* triclinic Na2MnAuBr6 [P1, triclinic]: r2SCAN+U+rVV10 other spins edge below the valence band top 0.11 eV, other spins edge above the conduction band bottom 3.01 eV
* rhombohedral Sr3CaIrO6 [R-3c, rhombohedral]: r²SCAN other spins edge below the valence band top 0.17 eV, other spins edge above the conduction band bottom 2.80 eV
* CsKPaCl6 [P-31c]: r2SCAN+rVV10 other spins edge below the valence band top 3.00 eV, other spins edge above the conduction band bottom 0.37 eV
* monoclinic LiRuF4 [P2_1/c, monoclinic]: r²SCAN other spins edge below the valence band top 0.26 eV, other spins edge above the conduction band bottom 0.58 eV
* monoclinic SrNp2S5 [P2_1/c, monoclinic]: r²SCAN other spins edge below the valence band top 0.25 eV, other spins edge above the conduction band bottom 1.09 eV
* C10H10CuN6O6 [P-1]: r2SCAN+rVV10 other spins edge below the valence band top 0.22 eV, other spins edge above the conduction band bottom 0.40 eV
* monoclinic Fr3UBr6 [P2_1/c, monoclinic]: r2SCAN+U other spins edge below the valence band top 2.53 eV, other spins edge above the conduction band bottom 0.05 eV
* tetragonal MgMnFeO4 [P4_122, tetragonal]: r2SCAN+U other spins edge below the valence band top 0.68 eV, other spins edge above the conduction band bottom 2.25 eV
* monoclinic PbCm2Si2S8 [Cc, monoclinic]: r²SCAN other spins edge below the valence band top 0.05 eV, other spins edge above the conduction band bottom 0.05 eV
* monoclinic NiRe2O8 [C2/m, monoclinic]: r2SCAN+U+rVV10 other spins edge below the valence band top 0.17 eV, other spins edge above the conduction band bottom 0.16 eV
* orthorhombic V2O3F [Amm2, orthorhombic]: r2SCAN+U other spins edge below the valence band top 1.86 eV, other spins edge above the conduction band bottom 1.14 eV